Simulation summary

Compound; Space group; Method; Result
NaCdPTe₄; I4̄; DFT-PBEsol; unit cell volume (14 atoms) 508.8 Å³
TaTi₃Au₂; Amm2; DFT-PBEsol; unit cell volume (12 atoms) 199.6 Å³
K₂PbSnGeSe₄; Cm; mBEEF; unit cell volume (18 atoms) 544.2 Å³
ZnTi₄N₃; P6₃/mmc; DFT-r2SCAN; "unit cell volume 179.4 Å³; number of atoms in the cell 16; volume per atom 11.21 Å³"
Ni₃Mn₄O₈; R3̄m; r²SCAN+U; "unit cell volume (hexagonal axes) 468.9 Å³; number of atoms in the cell 45"
Pd3Hg; I4/mmm; r²SCAN-L; unit cell volume (8 atoms) 132.8 Å³
AgAuIn₂S₄; I4̄2m; r²SCAN+rVV10; unit cell volume (Z = 2) 384.0 Å³
Pt₂InGa; P2₁/m; DFT-r2SCAN; "unit cell volume 146.3 Å³; number of formula units Z 2"